Q: What does r²SCAN+U give for LiMnP3O9 (space group P212121)?
A: The distance between the nearest phosphorus and oxygen atoms is 1.48 Å, the distance between the nearest lithium and oxygen atoms is 2.04 Å and the distance between the nearest manganese and oxygen atoms is 2.15 Å.